When hexagonal In2Ni3Ge in P6/mmm, hexagonal is calculated with HISS, the volume of the conventional unit cell is 94.49 Å³, the number of formula units Z is 1 and the volume per atom is 15.75 Å³.
When monoclinic CoNd2Ge2 in C2/m, monoclinic is calculated with r²SCAN, the volume of the conventional unit cell is 438.2 Å³ and the number of atoms in the cell is 20.
We ran r²SCAN on Dy6IrO12 in R-3 and found that its volume of the conventional unit cell (hexagonal axes) is 764.9 Å³ and its number of formula units Z is 3.
We ran r2SCAN+rVV10 on monoclinic Ag3CsSe2 in C2/m, monoclinic and found that its volume of the conventional unit cell is 613.9 Å³ and its number of formula units Z is 4.
When rhombohedral Pb4SiGe3 in R3m, rhombohedral is calculated with HSE06, the volume of the conventional unit cell (hexagonal axes) is 723.0 Å³ and the number of atoms in the cell is 24.
We ran HSE06 on paratellurite (TeO2) and found that its volume of the conventional unit cell (12 atoms) is 181.4 Å³ and its volume per atom is 15.12 Å³.
When rhombohedral LuLiS2 in R-3m, rhombohedral is calculated with PBEsol, the volume of the conventional unit cell (hexagonal axes, 12 atoms) is 224.7 Å³.
When RbSb in P3121 is calculated with r2SCAN+rVV10, the volume of the conventional unit cell (Z = 3) is 263.1 Å³ and the volume per atom is 43.85 Å³.
We ran r2SCAN+rVV10 on orthorhombic Al3CuNiCo in Cmcm, orthorhombic and found that its volume of the conventional unit cell is 290.2 Å³ and its number of atoms in the cell is 24.
We ran PBEsol on orthorhombic Tl2BeSiTe4 in Fmm2, orthorhombic and found that its volume of the conventional unit cell (96 atoms) is 2671 Å³ and its volume per atom is 27.82 Å³.
We ran r²SCAN on tetragonal Al2Co2Ti in I4mm, tetragonal and found that its volume of the conventional unit cell (Z = 2) is 125.5 Å³.
When hexagonal HfSe in P63/mmc, hexagonal is calculated with r²SCAN, the volume of the conventional unit cell is 76.80 Å³ and the number of atoms in the cell is 4.
We ran BEEF-vdW on triclinic Ga4Se2TeS3 in P1, triclinic and found that its volume of the conventional unit cell is 259.5 Å³ and its number of formula units Z is 1.
We ran r²SCAN on Cs4RhO5 in P21/m and found that its volume of the conventional unit cell is 468.2 Å³ and its number of formula units Z is 2.
We ran PBEsol on Ca3Al2Se6 in R3 and found that its volume of the conventional unit cell (hexagonal axes) is 912.9 Å³, its number of atoms in the cell is 33 and its volume per atom is 27.66 Å³.
We ran HSE06 on tetragonal HgLi2GeO4 in I-42m, tetragonal and found that its volume of the conventional unit cell (16 atoms) is 189.6 Å³.
We ran r²SCAN on AgAuAl in I4mm and found that its volume of the conventional unit cell (Z = 2) is 98.46 Å³ and its volume per atom is 16.41 Å³.
We ran r²SCAN on Sr4GeSe5 in I4 and found that its volume of the conventional unit cell is 595.5 Å³ and its number of formula units Z is 2.
When cubic BiAuLi2 in F-43m, cubic is calculated with r²SCAN, the volume of the conventional unit cell (Z = 4) is 307.1 Å³.
We ran r2SCAN+rVV10 on MnCo2B4 in Immm and found that its volume of the conventional unit cell (Z = 2) is 105.7 Å³ and its volume per atom is 7.550 Å³.
When LiCaI3 in P21/m is calculated with r2SCAN+rVV10, the volume of the conventional unit cell is 370.2 Å³, the number of atoms in the cell is 10 and the volume per atom is 37.02 Å³.
We ran r²SCAN on rhombohedral Zn4LiAu2 in R-3m, rhombohedral and found that its volume of the conventional unit cell (hexagonal axes) is 336.7 Å³, its number of formula units Z is 3 and its volume per atom is 16.04 Å³.
We ran LDA on monoclinic SnHfBa4O8 in C2/m, monoclinic and found that its volume of the conventional unit cell (28 atoms) is 448.4 Å³ and its volume per atom is 16.01 Å³.
We ran SevenNet-l3i5 (machine-learned potential) on tetragonal Sc2Ca2Si2O in I4/mmm, tetragonal and found that its volume of the conventional unit cell (14 atoms) is 285.7 Å³.